Computed values

1. Lu2 O4 (C2/m, no. 12), C at the O position (C_O), site 4i at 0.4 0 0.55, in equilibrium with the phases into which the crystal would decompose: r²SCAN with HSE06 band edges formation energy with Fermi level in mid gap 6.38 eV
2. Be1 Te2 Zn1 (Pmn21, no. 31), Al at the Zn position (Al_Zn), in the growth that favours it most: r²SCAN+rVV10 with HSE06 band edges formation energy with Fermi level in mid gap 0.64 eV
3. CuAu-ordered Ga2AsP, Ce at the Ga position (Ce_Ga), in the growth that favours it most: r²SCAN with HSE06 band edges formation energy with Fermi level in mid gap 2.87 eV
4. Dy2 O1 S2 (P21/c, no. 14), Mg at the Dy position (Mg_Dy), site 4e at 0.08 0.14 0.32, in the growth that favours it most: r²SCAN with HSE06 band edges (remark: further charges may be stable) formation energy with Fermi level in mid gap 0.51 eV
5. Dy1 Li3 Sb2 (P-3m1, no. 164), Cr at the Li position (Cr_Li), site 2d at 1/3 2/3 0.15, in the growth that favours it most: r²SCAN with HSE06 band edges formation energy with Fermi level in mid gap 0.47 eV
6. lithium boron nitride (P21/c, no. 14), interstitial Li (Li_i), in the growth that favours it most: r²SCAN with HSE06 band edges formation energy with Fermi level in mid gap 0.32 eV
7. GST124 (R3m, no. 160), Ni at the Ge position (Ni_Ge), in the growth that favours it most: r²SCAN+rVV10 with HSE06 band edges formation energy with Fermi level in mid gap 0.88 eV
8. AgMgGaSe3 (Cm), Ga on Mg's site, in the growth that favours it most: r²SCAN+rVV10 with HSE06 band edges formation energy with Fermi level in mid gap 0.20 eV
9. pre-perovskite lead titanate, H interstitial (H_i), in the growth that favours it most: r²SCAN with HSE06 band edges (remark: further charges may be stable) formation energy with Fermi level in mid gap 0.32 eV
10. anti-CdCl2-type Cs2O (R-3m), Ca on Cs's site, in the growth that favours it most: r²SCAN+rVV10 with HSE06 band edges formation energy with Fermi level in mid gap 0.48 eV
11. scandium vanadate (Cmcm, no. 63), N at the O position (N_O), site 8g at 0.24 0.98 0.25, in the growth that favours it most: r²SCAN with HSE06 band edges formation energy with Fermi level in mid gap 3.68 eV
12. aluminum selenide (Cc, no. 9), H interstitial (H_i), in the growth that favours it most: r²SCAN with HSE06 band edges formation energy with Fermi level in mid gap 1.56 eV
13. Mg3 Se2 Te1 (Cc, no. 9), Se vacancy (V_Se), site 4a at 0.39 0.25 0.63, in the growth that favours it most: r²SCAN+rVV10 with HSE06 band edges (remark: further charges may be stable) formation energy with Fermi level in mid gap 1.66 eV
14. zinc blende cadmium sulfide (F-43m, no. 216), Er at the Cd position (Er_Cd), in the growth that favours it most: r²SCAN with HSE06 band edges (remark: further charges may be stable) formation energy with Fermi level in mid gap 0.13 eV
15. perovskite SrHfS3 (Pnma), interstitial S, in the growth that favours it most: r²SCAN with HSE06 band edges (remark: further charges may be stable) formation energy with Fermi level in mid gap 1.25 eV
16. Ga1 In1 O3 (R-3, no. 148), interstitial O (O_i), in the growth that favours it most: r²SCAN with HSE06 band edges formation energy with Fermi level in mid gap 3.42 eV
17. chalcopyrite CuBS2, interstitial S (S_i), in the growth that favours it most: r²SCAN with HSE06 band edges formation energy with Fermi level in mid gap 3.98 eV
18. B2 C2 Ca1 (I4/mcm, no. 140), N at the C position (N_C), in the growth that favours it most: r²SCAN with HSE06 band edges formation energy with Fermi level in mid gap -0.31 eV
19. Na1 Pr1 Te2 (Fd-3m, no. 227), Pr vacancy (V_Pr), in the growth that favours it most: r²SCAN+rVV10 with HSE06 band edges (remark: further charges may be stable) formation energy with Fermi level in mid gap 2.24 eV
20. F5 Rh1 Zn1 (C2/c, no. 15), S at the F position (S_F), site 4e at 0 0.12 0.25, in the growth that favours it most: r²SCAN with HSE06 band edges formation energy with Fermi level in mid gap 0.90 eV
21. thorium nitride iodide (P4/nmm, no. 129), O at the I position (O_I), in the growth that favours it most: r²SCAN+rVV10 with HSE06 band edges formation energy with Fermi level in mid gap 2.43 eV
22. MgCdZn2Te4 (I-42m), F on Te's site, in the growth that favours it most: r²SCAN+rVV10 with HSE06 band edges formation energy with Fermi level in mid gap 2.21 eV
23. orthorhombic ZnSiN2 (Pna21), N on Zn's site, in the growth that favours it most: r²SCAN with HSE06 band edges formation energy with Fermi level in mid gap 7.69 eV
24. zinc blende GeSi (F-43m, no. 216), Zn at the Si position (Zn_Si), in the growth that favours it most: r²SCAN with HSE06 band edges (remark: further charges may be stable) formation energy with Fermi level in mid gap 1.18 eV
25. Cu1 P3 Si2 (Cc, no. 9), vanadium at the Cu position, in the growth that favours it most: r²SCAN with HSE06 band edges formation energy with Fermi level in mid gap 1.73 eV
26. zinc blende magnesium telluride, H interstitial (H_i), in the growth that favours it most: r²SCAN+rVV10 with HSE06 band edges formation energy with Fermi level in mid gap 1.96 eV
27. Mg4ZnO5 (C2/m), N on O's site, site 4i at 0.4 0 0.1, in the growth that favours it most: r²SCAN with HSE06 band edges formation energy with Fermi level in mid gap 2.60 eV
28. Be1 Cd3 S4 (P-43m, no. 215), interstitial Cd (Cd_i), in the growth that favours it most: r²SCAN with HSE06 band edges (remark: further charges may be stable) formation energy with Fermi level in mid gap 1.59 eV
29. As1 Cd1 P1 Si1 (Cc, no. 9), O at the P position (O_P), in the growth that favours it most: r²SCAN with HSE06 band edges formation energy with Fermi level in mid gap 2.22 eV
30. C16H12N2O8 (P-1), Cl on O's site, site 2i at 0.31 0.17 0.72, in equilibrium with the phases into which the crystal would decompose: r²SCAN+rVV10 with HSE06 band edges formation energy with Fermi level in mid gap 0.88 eV
31. Cr1 K3 Mn1 O8 (R3m, no. 160), F at the O position (F_O), site 3a at 0 0 0.87, in equilibrium with the phases into which the crystal would decompose: r²SCAN with HSE06 band edges (remark: further charges may be stable) formation energy with Fermi level in mid gap 0.10 eV
32. C1 N4 Si2 (Aea2, no. 41), P at the N position (P_N), site 8b at 0.03 0.09 0.06, in equilibrium with the phases into which the crystal would decompose: r²SCAN with HSE06 band edges (remark: further charges may be stable) formation energy with Fermi level in mid gap 3.72 eV